Simulation summary

1. ScAuBaSe2S (space group Cmcm, #63): r2SCAN shifted to the HSE06 gap long-wavelength refractive index 2.76, high-frequency relative permittivity 7.61, n(589 nm) 3.09, static electronic birefringence 0.140, 589 nm birefringence 0.213, absorption threshold for vertical transitions at α = 1 μm⁻¹ 1.96 eV
2. ZnPd6Sc5 (space group Immm, #71): r2SCAN L* (CIELAB colour) 70, a* 7, yellowness (b*) 15, chroma (C*_ab) 16
3. amorphous WO3, Zr on W's site, mean over sites: HSE06 (remark: this method failed its lab check; a learned potential made the glass) acceptor ionization energy (0/−1) 2.39 eV, trap depth E_c − E_t (0/−1) 1.38 eV, trap level E_t − E_v (−1/−2) 1.67 eV, trap depth E_c − E_t (−1/−2) 2.10 eV, trap level E_t − E_v (0/−2) 2.03 eV, trap depth E_c − E_t (0/−2) 1.74 eV
4. Al2GaCo2Mn2SrAs (space group P4mm, #99): r2SCAN current spin polarization P (maximized over direction) 28 %, maximum altermagnetic spin splitting 0.68 eV, avg. altermagnetic splitting ΔE_avg 0.138 eV, energy gain of the most stable altermagnetic configuration over the lowest non-altermagnetic one 0.8 meV per magnetic atom
5. Pd6NiSb2 (space group R-3m, #166): r2SCAN electronic density of states N(E_F) with SO coupling 0.59 per eV per atom
6. TaAs (space group Pnma): HSE06 DOS within ~0.4 eV of E_F 0.304 states/eV per atom
7. BaLaCuO5B (100) surface (space group P4bm, #100): r2SCAN E_vac − E_VBM 5.4 eV
8. YAsS (space group P4/nmm): r2SCAN C_abs/V of a small sphere in water (400–700 nm) 25 μm²/μm³, C_abs/V of a small sphere in water (700–1350 nm) 3.8 μm²/μm³